Computed values

Ru2LaSrO6 (Pmn21) / r²SCAN / electrons per atom (filled shells, La 5d): 1.2 / band centre from the Fermi level (filled shells, La 5d): -5.00 eV / electrons per atom (filled shells, La 4f): 0.2 / band centre from the Fermi level (filled shells, La 4f): -3.62 eV / electrons per atom (filled shells, Ru 4d): 6.1 / band centre from the Fermi level (filled shells, Ru 4d): -3.52 eV
C23H22BrN3O3 (P1) / r2SCAN+rVV10 / electrons per atom (filled shells, C 2p): 2.8 / band centre from the valence band top (filled shells, C 2p): -4.90 eV / electrons per atom (filled shells, H 1s): 0.7 / band centre from the valence band top (filled shells, H 1s): -5.70 eV / electrons per atom (filled shells, O 2p): 4.5 / band centre from the valence band top (filled shells, O 2p): -3.96 eV
Co2KCsBr6 (C2/c) / r2SCAN+U+rVV10 / electrons per atom (filled shells, Cs 5p): 6.0 / band centre from the valence band top (filled shells, Cs 5p): -6.64 eV / electrons per atom (filled shells, K 3p): 6.0 / band centre from the valence band top (filled shells, K 3p): -11.68 eV / electrons per atom (filled shells, Co 3d): 7.3 / band centre from the valence band top (filled shells, Co 3d): -3.16 eV
GaAg2LiF6 (P21/c) / r²SCAN / electrons per atom (filled shells, Ag 4d): 10 / band centre from the valence band top (filled shells, Ag 4d): -0.39 eV / electrons per atom (filled shells, Ga 4s): 0.4 / band centre from the valence band top (filled shells, Ga 4s): -6.89 eV / electrons per atom (filled shells, Ga 4p): 0.6 / band centre from the valence band top (filled shells, Ga 4p): -5.01 eV
Ti2ZrCaO7 (P-1) / r²SCAN / electrons per atom (filled shells, Zr 4d): 1.7 / band centre from the valence band top (filled shells, Zr 4d): -2.95 eV / electrons per atom (filled shells, Ti 3d): 1.9 / band centre from the valence band top (filled shells, Ti 3d): -3.07 eV / electrons per atom (filled shells, O 2p): 5.0 / band centre from the valence band top (filled shells, O 2p): -2.09 eV
Sn3Pt12Pd (P4/mmm) / r²SCAN / electrons per atom (filled shells, Sn 5p): 2.5 / band centre from the Fermi level (filled shells, Sn 5p): -5.35 eV
CdKRb2F5 (Immm) / r²SCAN / electrons per atom (filled shells, F 2p): 5.8 / band centre from the valence band top (filled shells, F 2p): -1.51 eV
Pt3Ni2Ge (Cmmm) / r²SCAN / electrons per atom (filled shells, Ge 4p): 2.8 / band centre from the Fermi level (filled shells, Ge 4p): -5.32 eV
RuAlSrO6 (P312) / r²SCAN / electrons per atom (filled shells, Al 3p): 0.6 / band centre from the valence band top (filled shells, Al 3p): -4.39 eV / electrons per atom (filled shells, Ru 4d): 5.2 / band centre from the valence band top (filled shells, Ru 4d): -5.54 eV / electrons per atom (filled shells, O 2p): 4.9 / band centre from the valence band top (filled shells, O 2p): -2.89 eV
TaGdNaKO5 (P4/nmm) / r²SCAN / electrons per atom (filled shells, K 3p): 6.0 / band centre from the valence band top (filled shells, K 3p): -13.06 eV / electrons per atom (filled shells, Gd 5d): 1.1 / band centre from the valence band top (filled shells, Gd 5d): -3.05 eV / electrons per atom (filled shells, Gd 4f): 7.1 / band centre from the valence band top (filled shells, Gd 4f): -2.73 eV
Bi2InNaCs2 (Ibam) / r2SCAN+rVV10 / electrons per atom (filled shells, Cs 5p): 6.0 / band centre from the valence band top (filled shells, Cs 5p): -9.68 eV / electrons per atom (filled shells, In 5s): 1.2 / band centre from the valence band top (filled shells, In 5s): -5.11 eV / electrons per atom (filled shells, In 5p): 1.9 / electrons per atom (filled shells, Bi 6s): 1.7
Ru4BiY3O14 (R-3m) / r²SCAN / electrons per atom (filled shells, Y 4d): 1.1 / band centre from the valence band top (filled shells, Y 4d): -4.79 eV / electrons per atom (filled shells, Bi 6s): 1.8 / band centre from the valence band top (filled shells, Bi 6s): -9.20 eV / electrons per atom (filled shells, Bi 6p): 1.2 / band centre from the valence band top (filled shells, Bi 6p): -5.40 eV
Zn3Cu2Hf3 (P-62m) / r²SCAN / electrons per atom (filled shells, Hf 5d): 3.4 / band centre from the Fermi level (filled shells, Hf 5d): -2.12 eV / electrons per atom (filled shells, Cu 3d): 9.6 / band centre from the Fermi level (filled shells, Cu 3d): -3.86 eV / electrons per atom (filled shells, Zn 3d): 9.9 / band centre from the Fermi level (filled shells, Zn 3d): -7.25 eV
RbNiC2O6 (C2/c) / r2SCAN+U / electrons per atom (filled shells, O 2p): 4.8 / band centre from the Fermi level (filled shells, O 2p): -3.45 eV
Fe2K3O4 (Fdd2) / r2SCAN+U / electrons per atom (filled shells, K 3p): 5.9 / band centre from the valence band top (filled shells, K 3p): -14.12 eV / electrons per atom (filled shells, Fe 3d): 6.0 / band centre from the valence band top (filled shells, Fe 3d): -4.70 eV / electrons per atom (filled shells, O 2p): 5.3 / band centre from the valence band top (filled shells, O 2p): -3.28 eV
PdTbGe (Imm2) / r²SCAN / electrons per atom (filled shells, Ge 4p): 3.0 / band centre from the Fermi level (filled shells, Ge 4p): -2.82 eV
PuNa2Br2Cl4 (C2/m) / r2SCAN+U / electrons per atom (filled shells, Pu 6d): 2.2 / electrons per atom (filled shells, Pu 5f): 4.8 / band centre from the valence band top (filled shells, Pu 5f): -2.04 eV / electrons per atom (filled shells, Br 4p): 5.4 / band centre from the valence band top (filled shells, Br 4p): -1.23 eV / electrons per atom (filled shells, Cl 3p): 5.4
PtTa2S6 (C2/m) / r2SCAN+rVV10 / electrons per atom (filled shells, Pt 5d): 8.5 / band centre from the Fermi level (filled shells, Pt 5d): -3.57 eV / electrons per atom (filled shells, Ta 5d): 3.6 / electrons per atom (filled shells, S 3p): 4.4 / band centre from the Fermi level (filled shells, S 3p): -3.57 eV
AlCoY (Pnma) / r²SCAN / electrons per atom (filled shells, Y 4d): 2.2 / band centre from the Fermi level (filled shells, Y 4d): -2.05 eV / electrons per atom (filled shells, Co 3d): 8.0 / band centre from the Fermi level (filled shells, Co 3d): -1.54 eV / electrons per atom (filled shells, Al 3p): 2.3 / band centre from the Fermi level (filled shells, Al 3p): -2.65 eV
Bi2InLa6Te3 (C2/m) / r2SCAN+rVV10 / electrons per atom (filled shells, La 5d): 2.1 / band centre from the Fermi level (filled shells, La 5d): -2.42 eV / electrons per atom (filled shells, La 4f): 0.1 / band centre from the Fermi level (filled shells, La 4f): -1.86 eV / electrons per atom (filled shells, In 5s): 1.2 / band centre from the Fermi level (filled shells, In 5s): -4.96 eV
Mo2InNaO8 (P-1) / r²SCAN / electrons per atom (filled shells, O 2p): 4.8 / band centre from the valence band top (filled shells, O 2p): -1.71 eV
CaCu4Ge (F-43m) / r²SCAN / electrons per atom (filled shells, Cu 3d): 9.8 / band centre from the valence band top (filled shells, Cu 3d): -2.96 eV / electrons per atom (filled shells, Ge 4s): 1.7 / band centre from the valence band top (filled shells, Ge 4s): -8.35 eV / electrons per atom (filled shells, Ge 4p): 3.6 / band centre from the valence band top (filled shells, Ge 4p): -2.79 eV
ZnPd3Ca3 (Cmcm) / r²SCAN / electrons per atom (filled shells, Pd 4d): 9.7 / band centre from the Fermi level (filled shells, Pd 4d): -3.02 eV / electrons per atom (filled shells, Zn 3d): 10 / band centre from the Fermi level (filled shells, Zn 3d): -7.33 eV
AlCu2YGe (I4mm) / r²SCAN / electrons per atom (filled shells, Ge 4s): 1.4 / band centre from the Fermi level (filled shells, Ge 4s): -9.16 eV / electrons per atom (filled shells, Ge 4p): 3.3 / band centre from the Fermi level (filled shells, Ge 4p): -3.19 eV